DFT results

1. SrNiF$_6$ (R-3m), F vacancy (V$_\text{F}$), in the growth that favours it most: r²SCAN with HSE06 band edges formation energy for E$_F$ in the middle of the band gap 0.68 eV
2. alpha-PbO, La replacing Pb (La$_\text{Pb}$), in the growth that favours it most: r²SCAN+rVV10 with HSE06 band edges (remark: further charges may be stable) formation energy for E$_F$ in the middle of the band gap 1.13 eV
3. double perovskite Ba$_2$ScSbO$_6$, F replacing O (F$_\text{O}$), in the growth that favours it most: r²SCAN with HSE06 band edges formation energy for E$_F$ in the middle of the band gap 0.66 eV
4. skutterudite Rh$_2$Ge$_3$Se$_3$, Sb replacing Se (Sb$_\text{Se}$), site 18f at 0.02 0.19 0.33, in the growth that favours it most: r²SCAN with HSE06 band edges formation energy for E$_F$ in the middle of the band gap 0.16 eV
5. La$_3$CuO$_2$S$_3$ (Pnma), O vacancy (V$_\text{O}$), site 4c at 0.43 0.25 0.49, in the growth that favours it most: r²SCAN with HSE06 band edges formation energy for E$_F$ in the middle of the band gap 1.68 eV
6. CuPt-ordered InGaP2 (R3m), Ga on In's site, in the growth that favours it most: r²SCAN with HSE06 band edges (remark: Its formation energy is below zero at every Fermi level, so either the crystal takes up this defect in bulk, or a competing phase that would limit it isn't listed) formation energy for E$_F$ in the middle of the band gap -0.11 eV
7. double perovskite Sr$_2$YTaO$_6$, N replacing O (N$_\text{O}$), site 4e at 0.35 0.23 0.04, in the growth that favours it most: r²SCAN with HSE06 band edges (remark: further charges may be stable) formation energy for E$_F$ in the middle of the band gap 1.56 eV
8. rock-salt RbH (Fm-3m), Ba replacing Rb (Ba$_\text{Rb}$), in equilibrium with the phases into which the crystal would decompose: r²SCAN+rVV10 with HSE06 band edges (remark: further charges may be stable) formation energy for E$_F$ in the middle of the band gap -0.20 eV